{"formula": "intermetallic NbAg", "sg": "R-3m, no. 166", "xc": "PBEsol", "cell volume (hexagonal axes) [Å³]": 102.5, "number of atoms in the cell": 6}
{"formula": "MnP-type GeNi", "xc": "PBE", "cell volume [Å³]": 110.2, "number of atoms in the cell": 8}
{"formula": "intermetallic SrAu2Zn2", "sg": "Fmmm, no. 69", "xc": "HSEsol", "cell volume [Å³]": 420.5, "number of formula units Z": 4}
{"formula": "S2Te2VW", "sg": "P3m1, no. 156", "xc": "BEEF-vdW", "cell volume (6 atoms) [Å³]": 137.0}
{"formula": "Ga2AlAs3", "sg": "I-4m2", "xc": "rSCAN", "cell volume [Å³]": 274.9, "number of formula units Z": 2}
{"formula": "B2 HfRu", "xc": "PBE+SOC", "cell volume (2 atoms) [Å³]": 34.03}
{"formula": "Ga4N3As", "sg": "Pmm2", "xc": "PBE", "cell volume [Å³]": 113.5, "number of atoms in the cell": 8}
{"formula": "Al3B6FeO15", "sg": "R3, no. 146", "xc": "PBE+U", "cell volume (hexagonal axes) [Å³]": 784.5, "number of atoms in the cell": 75}
{"formula": "cadmium mercury selenide (Cd7HgSe8)", "sg": "P3m1, no. 156", "xc": "r2SCAN", "cell volume (16 atoms) [Å³]": 463.3}
{"formula": "magnesium cadmium zinc oxide (Mg2CdZnO4)", "sg": "P4mm, no. 99", "xc": "RPBE+D3+U", "cell volume [Å³]": 89.07, "number of atoms in the cell": 8}
{"formula": "Hg2SeTe", "sg": "Pmc2_1, no. 26", "xc": "PBEsol", "cell volume (8 atoms) [Å³]": 254.4}
{"formula": "Ni2Cr2Ti2O9", "sg": "P-3c1", "xc": "r²SCAN+U", "cell volume [Å³]": 298.5, "number of atoms in the cell": 30}
{"formula": "tantalum niobium tungsten phosphide (Ta2Nb2WP5)", "sg": "R-3m, no. 166", "xc": "PBE", "cell volume (hexagonal axes) [Å³]": 484.9, "number of atoms in the cell": 30}
{"formula": "zirconium nickel silicide (ZrNiSi2)", "sg": "Immm, no. 71", "xc": "r2SCAN", "cell volume [Å³]": 469.8, "number of formula units Z": 8}
{"formula": "UBi2O6", "sg": "P-3m1", "xc": "MS0", "cell volume (9 atoms) [Å³]": 125.0}
{"formula": "C4NbSi3", "sg": "P3m1, no. 156", "xc": "PET-MAD-S 1.6 (machine-learned potential)", "cell volume [Å³]": 90.35, "number of formula units Z": 1, "volume per atom [Å³]": 11.29}